Simulation summary

Compound, Space group, System, Method, Remark, Result
ZrNbSb, Pnma, -, DFT-r2SCAN, -, real part of the dielectric function at 633 nm 1.5; imaginary part of the dielectric function at 633 nm 22
KNa4CuO2Te, P4/mmm, -, DFT-r2SCAN, -, energy above the ground-state hull 29 meV/atom; cohesion energy 3.09 eV atom⁻¹; mass density 2.94 g/cc; spin-orbit-corrected formation energy per atom -1.202 eV atom⁻¹
tetragonal BaNi2As2(101) surface, -, "top layer As, then Ni", DFT-r2SCAN, -, E_surf 0.73 J m-2
P-3m1 PtTe2(0001) on P42/mnm MgF2(101), -, -, r2SCAN+rVV10, -, minimum atom–atom distance between film and substrate 3.04 angstrom; interfacial dipole -0.29 eV
a-Ge0.15Te0.85, -, -, r2SCAN+rVV10, a learned potential made the glass, ρ 5.548 g/cc; Young's modulus (Y) 19.242 GPa; average number of nearest neighbors per atom 2.437; average bond length d_avg 2.746 angstrom; formation energy 0.093 eV atom⁻¹
Cu2MnInS4, I-42m, -, DFT-r2SCAN, -, density of states at the Fermi energy 0.40 per eV per atom
Ce2PdGa10, I4/mmm, -, DFT-r2SCAN, -, highest spin moment in any atom-centred sphere 1.03 μ_B
SrCaGeS4, P21/m, holes, r2SCAN + spin-orbit coupling, -, "S (300 K, doping 1e+18 cm⁻³) 547 μV/K; S (300 K, doping 1e+19 cm⁻³) 351 μV/K; S (300 K, doping 1e+20 cm⁻³) 177 μV/K; S (300 K, doping 1e+21 cm⁻³) 49 μV/K"